First-principles data

CsK$_2$O$_8$P$_2$Sc in No. 164; r2SCAN meta-GGA; density ρ: 3.59 g cm⁻³; decomposition energy ΔE$_d$ (compound minus competing phases): -12 meV/atom; atomization energy per atom: 5.35 eV atom⁻¹
B$_6$O$_{10}$Pb in No. 5; r2SCAN meta-GGA; density ρ: 3.70 g cm⁻³; decomposition energy ΔE$_d$ (compound minus competing phases): 70 meV/atom; atomization energy per atom: 6.41 eV atom⁻¹
Cd$_4$GdPt$_3$ in No. 71; r2SCAN meta-GGA; density ρ: 12.16 g cm⁻³; decomposition energy ΔE$_d$ (compound minus competing phases): 70 meV/atom; atomization energy per atom: 3.71 eV atom⁻¹; total DOS at the Fermi energy: 0.46 per eV per atom
GdCdGa in P-62m; r2SCAN meta-GGA; density ρ: 8.36 g cm⁻³; decomposition energy ΔE$_d$ (compound minus competing phases): -12 meV/atom; atomization energy per atom: 3.21 eV atom⁻¹; total DOS at the Fermi energy: 0.14 per eV per atom
CaGa$_2$P$_2$ in No. 166; DFT (PBE); density ρ: 3.74 g cm⁻³; decomposition energy ΔE$_d$ (compound minus competing phases): -32 meV/atom; atomization energy per atom: 3.52 eV atom⁻¹; vs expt.: CaGa2P2 (hexagonal, P63/mmc): density 3.853 g/cm³ (single crystal, 200 K, X-ray density)
CsLuO$_2$ in No. 146; r2SCAN meta-GGA; density ρ: 5.54 g cm⁻³; vs expt.: CsLuO2 (phase not stated): density 7.8 g/cm³
Hg$_2$SSe in No. 156; DFT (PBE); density ρ: 7.351 g cm⁻³; ⟨d$_{NN}$⟩: 2.630 angstrom; unit cell dimension a: 4.337 angstrom; c: 7.104 angstrom; mean S–neighbor distance (4 nearest neighbors): 2.622 angstrom
tetragonal double perovskite strontium zinc tungstate; r2SCAN meta-GGA; density ρ: 6.92 g cm⁻³; decomposition energy ΔE$_d$ (compound minus competing phases): -11 meV/atom; atomization energy per atom: 5.72 eV atom⁻¹